Simulation summary

When In4Au4BiSb3 [P-43m] is calculated with DFT (LDA), the lowest optical phonon at the zone centre (negative if imaginary) is 36.15 cm⁻¹.